{"formula": "ScZrBi", "sg": "I4/mmm", "case": "-4.5% biaxial strain in the (110) plane", "xc": "DFT-LDA", "density of states within about 0.2 eV of the Fermi level [states/eV per atom]": 1.021}
{"formula": "Ce2Ni5C3", "sg": "P4/mbm, #127", "xc": "r2SCAN meta-GGA", "shear modulus [GPa]": 55, "Young's modulus [GPa]": 146}
{"formula": "NaZn2AlTe4", "sg": "I-4", "xc": "r2SCAN meta-GGA", "bulk modulus [GPa]": 40}
{"formula": "HfPdAs", "sg": "P-62m, #189", "xc": "r2SCAN meta-GGA", "remark": "metallic, and in good metals electrons carry most of the heat", "electronic thermal conductivity by Wiedemann Franz at 300 K [W/(m K)]": 5.4, "bulk over shear modulus": 3.06, "longitudinal sound speed [km/s]": 4.40, "transverse sound speed [km/s]": 2.10, "mean sound speed [km/s]": 2.36, "Debye temperature [K]": 273, "minimum lattice thermal conductivity [W/(m K)]": 0.72}
{"formula": "KAgFe2I8", "sg": "P-3, #147", "xc": "r2SCAN+U+rVV10", "energy above hull [meV/atom]": 63, "density [g/cm³]": 4.60, "formation energy with spin-orbit coupling [eV/atom]": -0.476}
{"formula": "SrCaInSn", "sg": "F-43m, #216", "xc": "r2SCAN meta-GGA", "volume [Å³ per atom]": 30.8}
{"formula": "orthorhombic perovskite SrZrO3", "sg": "Pnma, #62", "case": "Bi atom occupying a Sr lattice site (BiSr), on 1 of 8 sublattice sites", "xc": "r2SCAN+D3(BJ)-ATM", "net spin moment of the cell [μB]": 1}
{"formula": "Pd2Pt8Ga", "sg": "C2/m, #12", "xc": "r2SCAN meta-GGA", "states at the Fermi level [per eV per atom]": 1.07}